- sodium lutetium oxide NaLuO$_{2}$ (I4$_{1}$/amd, tetragonal): PBEsol, harmonic ratio of upper to lower edge frequency of the lowest phonon band gap (PBEsol, 1 if no gap) 1.03, phonon zero-point energy (ZPE) with the PBEsol functional 53.1 meV per atom, phonon entropy at 298 K calculated with the PBEsol functional 92.8 J/(mol K), harmonic C$_{v}$(298 K) from PBEsol 83.6 J/(mol K)
- Cs2CeBr6 (Fm-3m), element: Cs: PBEsol, harmonic ratio of upper to lower edge frequency of the lowest phonon band gap (PBEsol, 1 if no gap) 1.2, phonon zero-point energy (ZPE) with the PBEsol functional 14.3 meV per atom, phonon entropy at 298 K calculated with the PBEsol functional 506.7 J/(mol K), harmonic C$_{v}$(298 K) from PBEsol 220.5 J/(mol K), Cs-projected mean phonon frequency from PBEsol 38 cm^-1, DFT-PBEsol per-axis ⟨u²⟩^(1/2) of Cs at T = 298 K 0.229 Å
- rubidium sodium tantalum oxide RbNaTa$_{2}$O$_{6}$ (Pmm2, orthorhombic), element: Na: PBEsol, harmonic ratio of upper to lower edge frequency of the lowest phonon band gap (PBEsol, 1 if no gap) 1.04, phonon zero-point energy (ZPE) with the PBEsol functional 56.3 meV per atom, phonon entropy at 298 K calculated with the PBEsol functional 239 J/(mol K), harmonic C$_{v}$(298 K) from PBEsol 204 J/(mol K), Na-projected mean phonon frequency from PBEsol 108 cm^-1, DFT-PBEsol per-axis ⟨u²⟩^(1/2) of Na at T = 298 K 0.188 Å
- ThHgAsP (P3m1, trigonal): PBEsol, harmonic ratio of upper to lower edge frequency of the lowest phonon band gap (PBEsol, 1 if no gap) 1.16, phonon zero-point energy (ZPE) with the PBEsol functional 25.5 meV per atom, phonon entropy at 298 K calculated with the PBEsol functional 167.2 J/(mol K)
- CsAc$_{2}$CuSeS$_{3}$ (Cmcm, orthorhombic), element: Cu: PBEsol, harmonic ratio of upper to lower edge frequency of the lowest phonon band gap (PBEsol, 1 if no gap) 1.04, phonon zero-point energy (ZPE) with the PBEsol functional 25.1 meV per atom, phonon entropy at 298 K calculated with the PBEsol functional 328.8 J/(mol K), Cu-projected mean phonon frequency from PBEsol 93 cm^-1, PBEsol ⟨F⟩ of Cu 42 N/m, DFT-PBEsol per-axis ⟨u²⟩^(1/2) of Cu at T = 0 K 0.0606 Å
- BaMg2As2 (I4/mmm), element: Ba: PBEsol, harmonic ratio of upper to lower edge frequency of the lowest phonon band gap (PBEsol, 1 if no gap) 1.15, phonon zero-point energy (ZPE) with the PBEsol functional 30.3 meV per atom, phonon entropy at 298 K calculated with the PBEsol functional 181.5 J/(mol K), Ba-projected mean phonon frequency from PBEsol 61 cm^-1, PBEsol ⟨F⟩ of Ba 34 N/m, DFT-PBEsol per-axis ⟨u²⟩^(1/2) of Ba at T = 0 K 0.0468 Å
- HP1-silicon(IV) sulfide (SiS2) (P2$_{1}$/c, monoclinic): PBEsol, harmonic ratio of upper to lower edge frequency of the lowest phonon band gap (PBEsol, 1 if no gap) 1.18, phonon zero-point energy (ZPE) with the PBEsol functional 55.0 meV per atom, phonon entropy at 298 K calculated with the PBEsol functional 76.5 J/(mol K) [lab value: SiS2 (Ibam): standard entropy = 80.3 J/(mol K) (298 K)]
- LiLaSbAs (P4/nmm, tetragonal): PBEsol, harmonic ratio of upper to lower edge frequency of the lowest phonon band gap (PBEsol, 1 if no gap) 1.83, phonon zero-point energy (ZPE) with the PBEsol functional 32.4 meV per atom, phonon entropy at 298 K calculated with the PBEsol functional 138.8 J/(mol K)
- Tl-In-Pb compound TlInPb$_{2}$ (R$\bar{3}$m, rhombohedral): PBEsol, harmonic ratio of upper to lower edge frequency of the lowest phonon band gap (PBEsol, 1 if no gap) 1, phonon zero-point energy (ZPE) with the PBEsol functional 9.8 meV per atom, phonon entropy at 298 K calculated with the PBEsol functional 244.4 J/(mol K)
- LiBeN (R3m): PBEsol, harmonic ratio of upper to lower edge frequency of the lowest phonon band gap (PBEsol, 1 if no gap) 1.05, phonon zero-point energy (ZPE) with the PBEsol functional 103.3 meV per atom, phonon entropy at 298 K calculated with the PBEsol functional 27.9 J/(mol K)
- Pb3Ta4O13 (R3m), element: Pb: PBEsol, harmonic ratio of upper to lower edge frequency of the lowest phonon band gap (PBEsol, 1 if no gap) 1, phonon zero-point energy (ZPE) with the PBEsol functional 58.5 meV per atom, phonon entropy at 298 K calculated with the PBEsol functional 504 J/(mol K), Pb-projected mean phonon frequency from PBEsol 73 cm^-1, PBEsol ⟨F⟩ of Pb 112 N/m, DFT-PBEsol per-axis ⟨u²⟩^(1/2) of Pb at T = 0 K 0.039 Å
- CaMg$_{4}$GeSi$_{2}$ (P4/mmm, tetragonal), element: Ca: PBEsol, harmonic ratio of upper to lower edge frequency of the lowest phonon band gap (PBEsol, 1 if no gap) 1.26, phonon zero-point energy (ZPE) with the PBEsol functional 37.4 meV per atom, phonon entropy at 298 K calculated with the PBEsol functional 235.2 J/(mol K), harmonic C$_{v}$(298 K) from PBEsol 182.4 J/(mol K), Ca-projected mean phonon frequency from PBEsol 116 cm^-1, DFT-PBEsol per-axis ⟨u²⟩^(1/2) of Ca at T = 298 K 0.129 Å